{"compound": "AsCoS", "space_group": "No. 198", "method": "DFT-r2SCAN", "electron density of states mass [m_e]": 7.0, "effective density of conduction states at 300 K [per cm³]": 4.6e+20, "distance to the next conduction band [eV]": 0.00, "hole mass [m_e]": 0.57, "hole density of states mass [m_e]": 2.9, "effective density of valence states at 300 K [per cm³]": 1.3e+20}
{"compound": "Co₃H₂O₁₀RaV₂", "space_group": "No. 166", "method": "r2SCAN+U", "electron density of states mass [m_e]": 3.2, "effective density of conduction states at 300 K [per cm³]": 1.4e+20, "distance to the next conduction band of its spin [eV]": 0.00, "distance to the conduction bottom of the other spin [eV]": 0.09, "hole mass [m_e]": 2.0, "hole density of states mass [m_e]": 2.1}
{"compound": "K5AsS4Br2", "space_group": "Amm2", "method": "r2SCAN+rVV10", "electron density of states mass [m_e]": 2.3, "effective density of conduction states at 300 K [per cm³]": 8.9e+19, "distance to the next conduction band [eV]": 1.78, "hole mass [m_e]": 2.7, "hole density of states mass [m_e]": 3.9, "effective density of valence states at 300 K [per cm³]": 1.9e+20}
{"compound": "Rb3P", "space_group": "P63/mmc", "method": "r2SCAN+rVV10", "electron density of states mass [m_e]": 0.17, "effective density of conduction states at 300 K [per cm³]": 1.7e+18, "distance to the next conduction band [eV]": 2.12, "hole mass [m_e]": 2.5, "hole density of states mass [m_e]": 5.1, "effective density of valence states at 300 K [per cm³]": 2.9e+20}